First-principles data

crystal & space group & functional & result \\
\hline
orthorhombic BaCd$_{2}$CuO$_{4}$ & Amm2 & HSE06 & cell volume V 277.0 Å³; number of formula units Z 2; volume per atom 17.31 Å³ \\
YNi2Si2 & I4/mmm & PBE & cell volume V 150.5 Å³; number of atoms in the cell 10 \\
hexagonal CsNb$_{3}$Te$_{3}$ & P6$_{3}$/m & r2SCAN+rVV10 & cell volume V (14 atoms) 435.3 Å³ \\
monoclinic InGeSiP & Cc & r2SCAN+rVV10 & cell volume V 365.9 Å³; number of formula units Z 4 \\